We ran r²SCAN on tetragonal EuYBrF4 (space group I4/mmm) (remark: the magnetic order is undecided) and found that its magnetic moment is 7.0 μB per formula unit.
When orthorhombic BaCo2O3 (space group Fdd2) is calculated with r2SCANh, the magnetic moment is 0.00 μB per formula unit.
We ran PBE on tetragonal Y2PuRu (space group P4/mmm) and found that its magnetic moment is 0.00 μB per formula unit.
When orthorhombic ThNi2RuBe2 (space group Cmmm) is calculated with r²SCAN, the magnetic moment is 0.00 μB per formula unit.
We ran SCAN on orthorhombic MoGa2SbO8 (space group Cmmm) (remark: not the ground state) and found that its magnetic moment is 1.00 μB per formula unit.
When monoclinic MgV2F6 (space group C2/m) is calculated with r²SCAN (remark: not the ground state), the magnetic moment is 6.00 μB per formula unit.
When cubic LiGdPb6 (space group Fm-3m) is calculated with r²SCAN, the magnetic moment is 0.00 μB per formula unit.
We ran r2SCAN+rVV10 on tetragonal beryllium diphosphide (BeP2) (space group I41/amd) and found that its magnetic moment is 0.00 μB per formula unit.